Simulation summary

At the WC level, 2H delafossite CuGaO2 shows a unit-cell volume (8 atoms) of 88.62 Å³. According to GGA-PBEsol, ordered Cs0.5Rb0.5ScS2 (space group #6) has a volume of the unit cell (8 atoms) of 194.4 Å³ and a volume per atom of 24.30 Å³. At the revPBE level, HgPbO3 (space group #167) shows a unit cell volume (hexagonal axes) of 453.9 Å³ and a number of atoms in the cell of 30. According to BLYP, Ge4S7Se (space group #160) has a unit cell volume (hexagonal axes) of 814.8 Å³ and a number of formula units Z of 3. At the GGA-PBEsol level, VFeCoPd (space group #47) (remark: doubtful) shows a volume of the unit cell (4 atoms) of 48.12 Å³. According to r2SCAN+D3(BJ)-ATM, CsRb2MgBr5 (space group #71) has a conventional cell volume (18 atoms) of 658.1 Å³ and a volume per atom of 36.56 Å³. According to r²SCAN, ordered In0.25Ga0.75As (space group #156) has a unit cell volume (8 atoms) of 193.4 Å³ and a volume per atom of 24.17 Å³. According to r2SCAN+U, BaYCo2O5 (space group P4mm) has a volume of the conventional unit cell (Z = 2) of 228.6 Å³. According to rev-vdW-DF2, ZnAg (space group P4/nmm) has a volume of the unit cell of 63.35 Å³ and a number of atoms in the cell of 4. According to r²SCAN, Ni (space group Im-3m) has a cell volume V (2 atoms) of 21.19 Å³. At the r2SCAN+rVV10 level, La6IrTe5 (space group #12) shows a unit-cell volume of 797.0 Å³, a number of atoms in the cell of 24 and a volume per atom of 33.21 Å³. According to BLYP, Zr2Co (space group #140) has a volume of the unit cell of 230.6 Å³, a number of formula units Z of 4 and a volume per atom of 19.22 Å³. At the GGA-PBEsol level, Ba3HfTi2O9 (space group #123) shows a unit cell volume (Z = 1) of 197.3 Å³ and a volume per atom of 13.16 Å³. At the PBE0 level, Ba3La8PtF32 (space group #1) shows a cell volume V (44 atoms) of 648.6 Å³. According to r²SCAN, Li2Ag4In3 (space group C2/m) has a volume of the unit cell of 335.3 Å³, a number of formula units Z of 2 and a volume per atom of 18.63 Å³. At the GGA-PBEsol level, Ba2Sr2Zn (space group #139) shows a unit cell volume of 447.7 Å³ and a number of formula units Z of 2. At the PBEsol+D3(BJ) level, NaMgAs (space group #187) shows a unit cell volume of 71.91 Å³ and a number of atoms in the cell of 3. According to rev-vdW-DF2, Bi2SeSCl2 (space group #26) has a unit cell volume of 326.5 Å³ and a number of formula units Z of 2. At the r²SCAN level, LiFeAs (space group P4/nmm) shows a unit-cell volume of 94.38 Å³, a number of atoms in the cell of 6 and a volume per atom of 15.73 Å³. According to r²SCAN, EuCu3Mn4O12 (space group Im-3) has a volume of the conventional unit cell (Z = 2) of 380.8 Å³. According to PET-MAD-S 1.6 (machine-learned potential), Sc3Al2N5 (space group #71) has a conventional cell volume of 201.9 Å³ and a number of formula units Z of 2. According to GGA-PBE, TiIn (space group #187) has a unit cell volume of 40.26 Å³, a number of atoms in the cell of 2 and a volume per atom of 20.13 Å³. At the MEAM (force field) level, MnFe (space group #51) shows a unit-cell volume (Z = 2) of 48.20 Å³. According to r²SCAN, NaZnH3 (space group #57) has a unit-cell volume (20 atoms) of 228.4 Å³ and a volume per atom of 11.42 Å³. At the r²SCAN level, ScSiCN (space group #186) shows a conventional cell volume (Z = 2) of 89.28 Å³. According to r²SCAN, NpPt5Si (space group #123) has a cell volume V (7 atoms) of 117.9 Å³. According to GGA-PBEsol, Fe2Co3Ga (space group #164) has a volume of the unit cell (Z = 2) of 133.7 Å³. According to GGA-PBE, PbSrZr2O6 (space group #38) has a unit cell volume of 296.3 Å³ and a number of atoms in the cell of 20. At the GGA-PBEsol level, Ta5Hf2 (space group #139) shows a cell volume V (Z = 2) of 262.0 Å³ and a volume per atom of 18.72 Å³. According to HSE, ordered Mg0.2Cd0.2Zn0.6S (space group #160) has a cell volume V (hexagonal axes) of 646.4 Å³ and a number of atoms in the cell of 30. According to r2SCAN+D4, Li2IrH7 (space group #111) has a conventional cell volume (20 atoms) of 163.6 Å³. At the r²SCAN level, Ba2Gd2Co6B6Br (space group #38) shows a unit cell volume (Z = 2) of 515.8 Å³.